r2SCAN+D4 run on IO3 [P-1] finished: unit cell volume (16 atoms) = 216.8 Å³, volume per atom = 13.55 Å³
EAM (force field) run on D022 MoNi3 [I4/mmm] finished: unit cell volume (8 atoms) = 94.96 Å³, volume per atom = 11.87 Å³
optB88-vdW run on Sr2AsCl [R-3m] finished: unit cell volume (hexagonal axes, Z = 3) = 370.3 Å³
r2SCAN meta-GGA run on BaBeSiO4 [Cm] finished: unit cell volume = 191.4 Å³, number of formula units Z = 2
DFT (PBEsol) run on Si3GeSn2 [I-4m2] finished: unit cell volume = 299.3 Å³, number of atoms in the cell = 12
PBE+D3(BJ) run on Ga2NP [P3m1] finished: unit cell volume = 175.5 Å³, number of formula units Z = 3
DFT (PBEsol) run on AlNiBN [P4/nmm] finished: unit cell volume = 73.64 Å³, number of atoms in the cell = 8
DFT (PBE) run on MnP-type MnAs [Pnma] (remark: not the ground state) finished: unit cell volume = 122.5 Å³, number of formula units Z = 4
r2SCAN meta-GGA run on ZrMo6P4 [P-6m2] finished: unit cell volume = 163.1 Å³, number of atoms in the cell = 11
DFT (PBEsol) run on cubic GaN finished: unit cell volume = 90.92 Å³, number of formula units Z = 4
DFT (PBEsol) run on HgGaAlSe4 [I-4] finished: unit cell volume (14 atoms) = 354.5 Å³
r2SCAN meta-GGA run on ZrTi2Ni3As [Pmm2] finished: unit cell volume = 984.2 Å³, number of formula units Z = 10